DFT results

According to r²SCAN, the (01-15) surface of TlBa2TaO6 (R-3) has a surface energy σ of 1.07 J/m^2.
At the HSE level, the (001) surface of Zn3(BO3)2 (P-1) (ending in O over ZnB, from the bulk band edges) shows a surface ionization potential (IP) of 8.17 eV.